{"formula": "Y3SbO7", "sg": "Cmcm", "xc": "evGW0 from r2SCAN", "least direct gap by evGW0 [eV]": 6.04}
{"formula": "Mn2PdO6", "sg": "C2/m", "case": "at 300 K", "xc": "r2SCAN+U+rVV10", "cubic forces at classical thermal displacements percent of harmonic": 13, "four phonon percent of heat carrying phonons scattering": 3, "tunnelling percent of conductivity": 0.00}